{"formula": "Rb4PdSi2O7", "sg": "#2", "xc": "r²SCAN", "average partial charge on rubidium by Bader partitioning [e]": 0.87, "average partial charge on palladium by Bader partitioning [e]": 0.74, "average partial charge on silicon by Bader partitioning [e]": 3.29, "average partial charge on oxygen by Bader partitioning [e]": -1.54}
{"formula": "TlNb3VCl11", "sg": "#62", "xc": "r2SCAN+U", "average partial charge on thallium by Bader partitioning [e]": 0.81, "average partial charge on niobium by Bader partitioning [e]": 1.62, "average partial charge on vanadium by Bader partitioning [e]": 1.44, "average partial charge on chlorine by Bader partitioning [e]": -0.65}
{"formula": "K2CdBr3Cl", "sg": "Immm", "xc": "r2SCAN+rVV10", "average partial charge on potassium by Bader partitioning [e]": 0.88, "average partial charge on cadmium by Bader partitioning [e]": 1.13, "average partial charge on bromine by Bader partitioning [e]": -0.72, "average partial charge on chlorine by Bader partitioning [e]": -0.73}
{"formula": "Ag3Au2Zn9", "sg": "#12", "xc": "r²SCAN", "average partial charge on silver by Bader partitioning [e]": -0.14, "average partial charge on gold by Bader partitioning [e]": -0.75, "average partial charge on zinc by Bader partitioning [e]": 0.21}
{"formula": "Sr2Au6Si", "sg": "#225", "xc": "r²SCAN", "average partial charge on strontium by Bader partitioning [e]": 1.46, "average partial charge on gold by Bader partitioning [e]": -0.67, "average partial charge on silicon by Bader partitioning [e]": 1.12}
{"formula": "BaPbGeO4", "sg": "#19", "xc": "r²SCAN", "average partial charge on barium by Bader partitioning [e]": 1.63, "average partial charge on lead by Bader partitioning [e]": 1.33, "average partial charge on germanium by Bader partitioning [e]": 2.40, "average partial charge on oxygen by Bader partitioning [e]": -1.34}
{"formula": "CaHfBi2", "sg": "#160", "xc": "r2SCAN+rVV10", "average partial charge on calcium by Bader partitioning [e]": 1.38, "average partial charge on hafnium by Bader partitioning [e]": 1.54, "average partial charge on bismuth by Bader partitioning [e]": -1.46}
{"formula": "Fe5Pd5Pt2", "sg": "C2/m", "xc": "r²SCAN", "average partial charge on iron by Bader partitioning [e]": 0.67, "average partial charge on palladium by Bader partitioning [e]": -0.35, "average partial charge on platinum by Bader partitioning [e]": -0.79}
{"formula": "Na6AgF12", "sg": "#148", "xc": "r²SCAN", "average partial charge on sodium by Bader partitioning [e]": 0.91, "average partial charge on silver by Bader partitioning [e]": 1.57, "average partial charge on fluorine by Bader partitioning [e]": -0.59}
{"formula": "Sr2BiInSe5", "sg": "Cmc21", "xc": "r2SCAN+rVV10", "average partial charge on strontium by Bader partitioning [e]": 1.54, "average partial charge on bismuth by Bader partitioning [e]": 1.14, "average partial charge on indium by Bader partitioning [e]": 1.08, "average partial charge on selenium by Bader partitioning [e]": -1.06}
{"formula": "La2SnTe5", "sg": "Pbam", "xc": "r2SCAN+rVV10", "average partial charge on lanthanum by Bader partitioning [e]": 1.72, "average partial charge on tin by Bader partitioning [e]": 0.81, "average partial charge on tellurium by Bader partitioning [e]": -0.85}
{"formula": "Pb2CdUO6", "sg": "#14", "xc": "r²SCAN", "average partial charge on lead by Bader partitioning [e]": 1.40, "average partial charge on cadmium by Bader partitioning [e]": 1.35, "average partial charge on uranium by Bader partitioning [e]": 2.92, "average partial charge on oxygen by Bader partitioning [e]": -1.18}
{"formula": "TlAg2MnCl6", "sg": "#1", "xc": "r2SCAN+U+rVV10", "average partial charge on thallium by Bader partitioning [e]": 0.77, "average partial charge on silver by Bader partitioning [e]": 0.74, "average partial charge on manganese by Bader partitioning [e]": 1.47, "average partial charge on chlorine by Bader partitioning [e]": -0.62}
{"formula": "Cs3CdPu2S6", "sg": "#12", "xc": "r2SCAN+rVV10", "average partial charge on cesium by Bader partitioning [e]": 0.78, "average partial charge on cadmium by Bader partitioning [e]": 1.02, "average partial charge on plutonium by Bader partitioning [e]": 1.93, "average partial charge on sulfur by Bader partitioning [e]": -1.21}
{"formula": "La2ScPd4Sn3", "sg": "#115", "xc": "r²SCAN", "average partial charge on lanthanum by Bader partitioning [e]": 1.55, "average partial charge on scandium by Bader partitioning [e]": 1.49, "average partial charge on palladium by Bader partitioning [e]": -1.10, "average partial charge on tin by Bader partitioning [e]": -0.06}
{"formula": "brianite (Na2CaMg(PO4)2)", "xc": "r²SCAN", "average partial charge on sodium by Bader partitioning [e]": 0.89, "average partial charge on calcium by Bader partitioning [e]": 1.66, "average partial charge on magnesium by Bader partitioning [e]": 1.78, "average partial charge on phosphorus by Bader partitioning [e]": 3.87, "average partial charge on oxygen by Bader partitioning [e]": -1.62}